Formula & Space group & Case & Method & Remark & Result \\
\hline
Ca$_{2}$Ge$_{3}$Ni$_{4}$Pt & P$\bar{4}$m2 & - & r²SCAN & - & bulk modulus K 117 GPa \\
NaGdBr4 & P2/c & - & PBEsol, at the ground state's structure & - & predicted Ce³⁺ 5d level position below the host CBM 1.05 eV \\
Ba$_{2}$Bi$_{3}$O$_{12}$SnSr$_{2}$ & R$\bar{3}$ & - & r2SCAN+rVV10 & - & crystallographic density D$_{x}$ 7.48 g/cc; cohesive energy of the solid 4.84 eV/atom; density of states at the Fermi level 0.161 per eV per atom \\
K$_{x}$Na$_{1-x}$NbO$_{3}$ (x = 0.5)/BaHf$_{x}$Ti$_{1-x}$O$_{3}$ (x = 0.75) interface on PrScO$_{3}$(001) & - & - & a dielectric-dependent hybrid + spin-orbit coupling & - & hole barrier from K$_{0.5}$Na$_{0.5}$NbO$_{3}$ into BaHf$_{0.75}$Ti$_{0.25}$O$_{3}$ 0.447 eV; calculated band gap E$_{g}$ of K$_{0.5}$Na$_{0.5}$NbO$_{3}$ 2.875 eV; calculated band gap E$_{g}$ of BaHf$_{0.75}$Ti$_{0.25}$O$_{3}$ 4.534 eV \\
BiInS2 & C2/c & - & r2SCAN+rVV10 & - & imaginary part of the interband dielectric function at 3 eV 11; imaginary part of the interband dielectric function at 5 eV 7.5 \\
KNbTe$_{2}$ & P$\bar{6}$m2 & - & TASK & - & electron band mass 0.47 m_0 \\
BiCaISr & R$\bar{3}$m & - & r2SCAN+rVV10 & - & calculated band gap 2.16 eV \\
RhBi & Pnma & - & r²SCAN & - & distance between the nearest rhodium and bismuth atoms 2.68 Å \\
BaSrMg2 & P4/mmm & - & r²SCAN & - & Ba 5d projected DOS at the Fermi level (states/eV per Ba atom) 1.00; Sr 4d projected DOS at the Fermi level (states/eV per Sr atom) 1.05 \\
a-Zr$_{0.9}$Sn$_{0.1}$O$_{2}$ on GaN & - & - & r2SCAN with hybrid band edges & a learned potential made the glass; this method failed a lab check: barrier for electrons & electron injection barrier 0.950 eV \\
27H-CSi & - & biaxially strained by -0.5% in the (0001) plane & PBEsol & - & energy difference ΔE with respect to the unstrained lattice 0.973 meV/atom; mean in-plane stress σ$_{∥}$ (positive = tensile) -3.046 GPa \\
monoclinic Li2 Np1 Pb1 Se4 & P2/m, #10 & - & r²SCAN & - & calculated band gap 0.52 eV \\